Crystal	Space group	Functional	Remark	Result
Na$_{2}$PtC$_{2}$	P$\bar{3}$m1	DFT-r2SCAN	-	heat capacity at 50 K and constant volume 30.5 J/(mol K); heat capacity at 100 K and constant volume 61.0 J/(mol K); heat capacity at 200 K and constant volume 89.0 J/(mol K); heat capacity at 298 K and constant volume 101.0 J/(mol K); heat capacity at 600 K and constant volume 114.0 J/(mol K); heat capacity at 1000 K and constant volume 119.5 J/(mol K)
LaFePdSi$_{2}$	I$\bar{4}$m2	DFT-r2SCAN	-	distance to the convex hull 49 meV per atom; atomisation energy per atom 5.13 eV/atom; D(E$_{F}$) 0.42 per eV per atom; band value of the electronic specific heat coefficient 5.00 mJ/(mol K²); density 6.66 g/cc
Na$_{4}$Mn$_{3}$CrS$_{8}$	C2/m	DFT-r2SCAN	-	distance to the convex hull 22 meV per atom; atomisation energy per atom 3.72 eV/atom; D(E$_{F}$) 0.18 per eV per atom; band value of the electronic specific heat coefficient 6.7 mJ/(mol K²); density 3.22 g/cc
Hf$_{2}$AsPS$_{2}$	Imm2	DFT-r2SCAN	-	distance to the convex hull 1 meV per atom; atomisation energy per atom 5.53 eV/atom; D(E$_{F}$) 0.15 per eV per atom; band value of the electronic specific heat coefficient 2.10 mJ/(mol K²); density 7.98 g/cc; spin-orbit-corrected formation energy per atom -1.379 eV/atom
Sr2YPt4Ga3	P-4m2	DFT-r2SCAN	-	distance to the convex hull 55 meV per atom; atomisation energy per atom 4.86 eV/atom; D(E$_{F}$) 0.55 per eV per atom; band value of the electronic specific heat coefficient 12.9 mJ/(mol K²); density 9.80 g/cc; spin-orbit-corrected formation energy per atom -0.938 eV/atom
Au$_{2}$ZnAl$_{6}$	Immm	DFT-r2SCAN	-	distance to the convex hull 0.0 meV per atom; atomisation energy per atom 3.64 eV/atom; D(E$_{F}$) 0.25 per eV per atom; band value of the electronic specific heat coefficient 5.31 mJ/(mol K²); density 6.45 g/cc; spin-orbit-corrected formation energy per atom -0.352 eV/atom
InTi$_{2}$Mo	P4/mmm	PBEsol+DMFT	-	linear specific heat coefficient γ 7.760 mJ/(mol K²)
NiSi2	Pnnm	PBEsol+DMFT	-	linear specific heat coefficient γ 2.421 mJ/(mol K²)
Hf$_{2}$Ni$_{3}$As$_{3}$	Pnma	DFT-r2SCAN	-	distance to the convex hull 0.0 meV per atom; atomisation energy per atom 5.17 eV/atom; D(E$_{F}$) 0.47 per eV per atom; band value of the electronic specific heat coefficient 8.96 mJ/(mol K²); density 10.41 g/cc; spin-orbit-corrected formation energy per atom -0.757 eV/atom
EuAgScS3	C2/m	DFT-r2SCAN	-	distance to the convex hull 51 meV per atom; atomisation energy per atom 4.74 eV/atom; D(E$_{F}$) 0.25 per eV per atom; band value of the electronic specific heat coefficient 3.60 mJ/(mol K²); density 5.25 g/cc
Hf$_{2}$ZrBi	P4/mmm	DFT-r2SCAN	-	distance to the convex hull 96 meV per atom; atomisation energy per atom 5.33 eV/atom; D(E$_{F}$) 0.96 per eV per atom; band value of the electronic specific heat coefficient 9.00 mJ/(mol K²); density 11.94 g/cc; spin-orbit-corrected formation energy per atom -0.138 eV/atom
Ag2(NH3)4SO4	P-421c	r2SCAN+rVV10	-	heat capacity at 50 K and constant volume 71 J/(mol K); heat capacity at 100 K and constant volume 126 J/(mol K); heat capacity at 200 K and constant volume 207 J/(mol K); heat capacity at 298 K and constant volume 264 J/(mol K); heat capacity at 600 K and constant volume 370 J/(mol K); heat capacity at 1000 K and constant volume 444 J/(mol K)
LiCaN	Pnma	r2SCAN, harmonic	-	r2SCAN ratio of the top to the bottom of the first phonon gap (1 if gapless) 1; E$_{ZPE}$ (r2SCAN) 63.1 meV per atom; r2SCAN vibrational entropy at 298 K 54.3 J/(mol K)
Ti$_{6}$PdSn	Pm$\bar{3}$	DFT-PBEsol	-	min. optical phonon freq. at Γ (imag. as negative) 120.2 1/cm; orientation-averaged linear thermal expansion coefficient α$_{L}$(300 K) 10.04 10⁻⁶/K; heat-capacity-weighted average of the mode Grüneisen parameters at 300 K 1.665; C$_{p}$(300 K) 195.20 J/(mol K); entropy at 298.15 K 248.08 J/(mol K)
Mg$_{2}$Ag$_{4}$In$_{3}$	R$\bar{3}$m	DFT-r2SCAN	-	distance to the convex hull 8 meV per atom; atomisation energy per atom 2.59 eV/atom; D(E$_{F}$) 0.22 per eV per atom; band value of the electronic specific heat coefficient 4.68 mJ/(mol K²); density 7.51 g/cc
NaI$_{3}$O$_{8}$	P$\bar{4}$	DFT-r2SCAN	-	vib. entropy (50 K) 37 J/(mol K); vib. entropy (100 K) 102 J/(mol K); vib. entropy (200 K) 214 J/(mol K); vib. entropy (298 K) 299 J/(mol K); vib. entropy (600 K) 481 J/(mol K); vib. entropy (1000 K) 626 J/(mol K)
Sr2Bi2O2Te3	C2/m	r2SCAN+rVV10	-	heat capacity at 50 K and constant volume 103.5 J/(mol K); heat capacity at 100 K and constant volume 158.4 J/(mol K); heat capacity at 200 K and constant volume 196.2 J/(mol K); heat capacity at 298 K and constant volume 209.7 J/(mol K); heat capacity at 600 K and constant volume 220.5 J/(mol K); heat capacity at 1000 K and constant volume 223.2 J/(mol K)
C$_{4}$H$_{6}$ClLiO$_{6}$	P$\bar{1}$	r2SCAN+rVV10	-	heat capacity at 50 K and constant volume 58 J/(mol K); heat capacity at 100 K and constant volume 94 J/(mol K); heat capacity at 200 K and constant volume 146 J/(mol K); heat capacity at 298 K and constant volume 194 J/(mol K); heat capacity at 600 K and constant volume 301 J/(mol K); heat capacity at 1000 K and constant volume 365 J/(mol K)
ferroelectric barium monoaluminate (BaAl2O4)	-	DFT-r2SCAN	-	heat capacity at 50 K and constant volume 26.6 J/(mol K); heat capacity at 100 K and constant volume 55.3 J/(mol K); heat capacity at 200 K and constant volume 97.3 J/(mol K); heat capacity at 298 K and constant volume 123.2 J/(mol K); heat capacity at 600 K and constant volume 156.8 J/(mol K); heat capacity at 1000 K and constant volume 167.3 J/(mol K)
Co$_{3}$Si	Cmcm	PBEsol+DMFT	-	linear specific heat coefficient γ 48.48 mJ/(mol K²)
GdGaO3	Pnma	DFT-r2SCAN	-	heat capacity at 50 K and constant volume 15.0 J/(mol K); heat capacity at 100 K and constant volume 40.5 J/(mol K); heat capacity at 200 K and constant volume 79.5 J/(mol K); heat capacity at 298 K and constant volume 99.0 J/(mol K); heat capacity at 600 K and constant volume 117.0 J/(mol K); heat capacity at 1000 K and constant volume 122.0 J/(mol K)
WNi$_{4}$Pt	F$\bar{4}$3m	DFT-r2SCAN	-	distance to the convex hull 22 meV per atom; atomisation energy per atom 5.49 eV/atom; D(E$_{F}$) 0.72 per eV per atom; band value of the electronic specific heat coefficient 10.14 mJ/(mol K²); density 14.38 g/cc; spin-orbit-corrected formation energy per atom -0.100 eV/atom
NbRuTe$_{2}$	P2$_{1}$/c	r2SCAN+rVV10	-	distance to the convex hull 94 meV per atom; atomisation energy per atom 4.98 eV/atom; D(E$_{F}$) 0.84 per eV per atom; band value of the electronic specific heat coefficient 7.92 mJ/(mol K²); density 7.81 g/cc; spin-orbit-corrected formation energy per atom -0.351 eV/atom
a-Si$_{0.74}$Mg$_{0.2}$P$_{0.06}$O$_{1.83}$	-	r2SCAN+rVV10	a learned potential made the glass; the cells have voids	phonon entropy at 300 K 1.77 k_B per atom; zero-point vibrational energy (ZPVE) 100 meV per atom